Task: estimate the SCAN+rVV10 result for Cd2HgZnSe3S in Pmm2.
Answer: cell volume 207.2 Å³ and number of formula units Z 1

Task: estimate the GGA-PBEsol result for ordered Hf₀.₅Ti₁.₅N in Imma, no. 74.
Answer: cell volume 307.6 Å³ and number of atoms in the cell 24

Q: What does vdW-DF3-opt2 give for AgZn₂GaS₄ in I4̄2m, no. 121?
A: The cell volume (16 atoms) is 328.2 Å³.

Q: What does r²SCAN give for Gd₄O₅ in I4cm, no. 108?
A: The cell volume is 1269 Å³ and the number of atoms in the cell is 72.

Q: What does r²SCAN+D4 give for Zn₂P₂S₆ in C2/m, no. 12?
A: The cell volume V is 397.4 Å³, the number of formula units Z is 2 and the volume per atom is 19.87 Å³.

Q: What does GGA-PBEsol give for Ga3Al5As4Bi4 in R3m?
A: The conventional cell volume (hexagonal axes) is 1303 Å³ and the number of atoms in the cell is 48.

Q: What does HSE06 give for ordered Cs₁.₅Li₀.₅Ge₂O₅ in P4̄2₁m, no. 113?
A: The cell volume V (36 atoms) is 723.6 Å³.

Task: estimate the r²SCAN+U result for Rb2CoSi3O9 in P-1.
Answer: conventional cell volume (Z = 2) 387.0 Å³

Q: What does GGA-PBEsol give for CrVO₄ in Pmn2₁, no. 31?
A: The volume of the conventional unit cell is 124.3 Å³ and the number of formula units Z is 2.

Q: What does LDA give for AlNbO₄ in Cmmm, no. 65?
A: The volume of the unit cell (12 atoms) is 120.1 Å³.

Task: estimate the GGA-PBEsol result for AgIn₂NiSb₂ in F222, no. 22 (remark: doubtful: it relaxed to a cell whose proportions differ from the given one's by over 8%).
Answer: cell volume V (Z = 4) 495.4 Å³

Task: estimate the r²SCAN+rVV10 result for CsSi in I4̄, no. 82.
Answer: unit cell volume 633.0 Å³, number of formula units Z 8 and volume per atom 39.56 Å³

Q: What does r²SCAN give for ordered Ta₀.₅Nb₀.₅Ru in P4mm, no. 99?
A: The volume of the unit cell is 254.1 Å³ and the number of atoms in the cell is 16.

Task: estimate the HSE06 result for SrMgZn2Si2 in P-3m1.
Answer: volume of the unit cell 122.6 Å³ and number of atoms in the cell 6

Task: estimate the PET-OMat-S (machine-learned potential) result for RhPt₈Al₂ in C2/m, no. 12.
Answer: volume of the unit cell 333.0 Å³ and number of formula units Z 2

Task: estimate the r²SCAN result for Tl2SnS3 in C2/m.
Answer: unit cell volume (24 atoms) 678.2 Å³